Computed values

Crystal	Symmetry	Method	Result
Mg2Si	Fm-3m	r²SCAN	unit cell volume (12 atoms) 253.4 Å³
Bi2O3	R3	r²SCAN	unit cell volume (hexagonal axes, 45 atoms) 1016 Å³; volume per atom 22.58 Å³
WPd2Au	R-3m	r²SCAN	unit cell volume (hexagonal axes) 188.7 Å³; number of atoms in the cell 12
hexagonal YSi2	-	GGA-PBEsol	unit cell volume (Z = 1) 55.83 Å³
hexagonal close-packed Lu	-	MACE-MPA-0 (machine-learned potential)	unit cell volume 58.11 Å³; number of atoms in the cell 2; volume per atom 29.05 Å³
AgAuCl4	C2/m	rev-vdW-DF2	unit cell volume 310.2 Å³; number of atoms in the cell 12
B4N3As	P3m1	PET-MAD-S 1.6 (machine-learned potential)	unit cell volume (Z = 1) 59.96 Å³
CaZn2PCl3	Pm	GGA-PBEsol	unit cell volume (7 atoms) 168.7 Å³
Cs4Sb2O5	Cm	MACE-MPA-0+D3(BJ) (machine-learned potential)	unit cell volume 600.9 Å³; number of atoms in the cell 22
TeCl	C2/m	rVV10	unit cell volume (Z = 8) 480.5 Å³; volume per atom 30.03 Å³
PbTiO3	Imma	PET-MAD-S 1.6 (machine-learned potential)	unit cell volume 243.5 Å³; number of formula units Z 4
Ta2Nb2Mo3Pt	Pmmm	HSEsol	unit cell volume (Z = 1) 129.4 Å³
CsMg4PAs2	P4/mmm	DFT-LDA	unit cell volume (Z = 1) 197.8 Å³
Sr2Pd4ZnSi3	P-4m2	HSE	unit cell volume 187.8 Å³; number of atoms in the cell 10; volume per atom 18.78 Å³
HgZn3S2Te2	R3m	GGA-PBEsol	unit cell volume (hexagonal axes) 596.3 Å³; number of formula units Z 3
CuAl3	Pm-3m	EAM (force field)	unit cell volume 62.25 Å³; number of formula units Z 1; volume per atom 15.56 Å³
CsSmZnTe3	Cmcm	GGA-PBE	unit cell volume 927.1 Å³; number of formula units Z 4; volume per atom 38.63 Å³
Sr2ZrTiO6	P4/mmm	MACE-MPA-0 (machine-learned potential)	unit cell volume (10 atoms) 135.8 Å³
MgIr2Ge	Cmcm	r²SCAN	unit cell volume (16 atoms) 237.9 Å³
NaLiTe	P4/nmm	PET-OMAD-S (machine-learned potential)	unit cell volume (6 atoms) 146.6 Å³
Ni2GeSi	Pmn21	PET-OMat-S (machine-learned potential)	unit cell volume 102.9 Å³; number of atoms in the cell 8
Nb3In	P4/mmm	r²SCAN	unit cell volume 75.42 Å³; number of atoms in the cell 4
Cs3KAg2As2	Pm	GGA-PBEsol	unit cell volume 270.0 Å³; number of formula units Z 1
Cd3HgSeS3	Amm2	r²SCAN	unit cell volume 423.4 Å³; number of formula units Z 2; volume per atom 26.46 Å³